## barium orthotitanate [#139]
PET-MAD-S 1.6 (machine-learned potential) results
conventional cell volume: 213.6 Å³
number of formula units Z: 2

## LaIrGeSi$_{2}$ [#107]
r²SCAN results
conventional cell volume: 187.7 Å³
number of atoms in the cell: 10
volume per atom: 18.77 Å³